Q: What does r²SCAN give for monoclinic RhPt2Cu2Ni3 (space group C2/m)?
A: The energy of formation is -0.04 eV per atom.

Task: estimate the r²SCAN result for monoclinic Sr(NO2)2·H2O (space group P2_1).
Answer: energy of formation -1.12 eV per atom